Calculated properties

- TlInCl₂ in P2₁/m, no. 11, start: HSE06: derived from G0W0@HSE06 G0W0 correction to the HSE06 band gap 0.91 eV
- Cs5Pb3F15 in R3m, start: HSE06: derived from G0W0@HSE06 G0W0 correction to the HSE06 band gap 1.97 eV